Simulation summary

Formula & Symmetry & Method & r2SCAN E_ads(H2O, molecular) [eV] \\
\hline
Ni2AuAl (110) & P4/mmm & r2SCAN meta-GGA & -0.57 \\